DFT results

Sr3 Zn8 (Immm, #71) by r²SCAN -> cell volume per atom 22.8 Å³/atom
Li2SnSiS4 (Cm) by HSE06 -> calculated direct band gap 2.92 eV, calculated E_g (with SOC) 2.69 eV, calculated smallest direct gap including spin–orbit coupling (SOC) 2.75 eV
Pb4CdS5 (I4/m) by HSE06 -> formation energy from the elements -0.57 eV per atom
C1 La2 Sc1 Sn1 (P4/mmm, #123) by r²SCAN (remark: metallic, and in good metals electrons carry most of the heat) -> B/G 1.57, P-wave velocity V_P 4.82 km s⁻¹, transverse speed of sound 2.83 km s⁻¹, Debye velocity 3.14 km s⁻¹, Debye temperature T_D 318 K, κ_min 0.67 W/(m K)
Nb1 P1 Ru1 (Pnma, #62), dilute Zr solute by r²SCAN (remark: it replaces Nb) -> enthalpy of dissolution per solute atom at saturation 0.00 eV, solute misfit volume 3.3 Å³ per solute atom
Al3 Pd4 Sr2 (Cmce, #64) by r²SCAN -> unscreened plasma energy of the conduction electrons 3.57 eV, minimum Drude plasma frequency over polarization directions 3.08 eV, position of the lowest plasmon resonance 13.12 eV, plasmonic quality factor −ε_1/ε_2 at 633 nm 0.53, α_s (opaque sample) 36 %, VLT (10 nm film) 36 %
Ir3 Si1 (I4/mcm, #140) by r²SCAN -> absorption cross section per unit volume of a small sphere in water from 400 to 700 nm 7.4 μm²/μm³, absorption cross section per unit volume of a small sphere in water from 700 to 1350 nm 3.2 μm²/μm³
(11-20) ordered Mg0.25Cd0.25Hg0.5Te surface (R3m, #160), 9.2 Å slab by r²SCAN -> γ_surf 0.22 J m⁻²
ordered In0.75Al0.25Sb0.5As0.5 (C2, #5), pressure: 2 GPa by r²SCAN -> frequency of the lowest Γ-point optical mode (negative values denote imaginary frequencies) 48.30 cm-1
Au2 Pd6 Zr1 (C2/m, #12), neutral vacancy on the Pd sublattice (VPd) (next to 4 Au, 5 Pd and 3 Zr), simulation box of 36 atoms by r²SCAN -> DOS within ~0.4 eV of E_F 0.505 states/eV per atom
Pu1 Rb2 Sm1 Te4 (P2/m, #10) by r2SCAN+rVV10 (remark: 4f levels left out) -> hull distance 0.0 meV per atom, density 5.84 g/cm^3, total magnetic moment μ_tot excluding 4f electrons 0.00 μB per formula unit
(110) As1 Cu3 O4 surface (P-43m, #215), O-terminated, with 2 Cu beneath by r²SCAN -> E_vac − E_F 5.81 eV
HfTiN2S (I4mm) by PET-OMAD-S (machine-learned potential) (remark: without LO-TO splitting) -> top zone-centre optical mode 660 cm-1
TaN(11-20) (P-6m2)/NdBO3(101) (Pnma) stack by r2SCAN+rVV10 (remark: this method failed a lab check: work of separation) -> work of separation per unit area 1.73 J m⁻²
Y5In2Bi2 (Cmce) by r2SCAN+rVV10 -> first-neighbor distance r(In–In) 2.97 Å, first-neighbor distance r(Y–In) 3.14 Å, first-neighbor distance r(Y–Bi) 3.20 Å
Cl6 In2 K1 Sc1 (R-3, #148) by r2SCAN+rVV10 -> magnitude of e²qQ/h at the Sc site 1.49 MHz, highest pure quadrupole resonance frequency of scandium 0.320 MHz, principal EFG component V_zz at the In site -2.56 ×10²¹ V/m², asymmetry parameter of the electric field gradient at In 0.00, magnitude of e²qQ/h at the In site 47.8 MHz, highest pure quadrupole resonance frequency of indium 7.97 MHz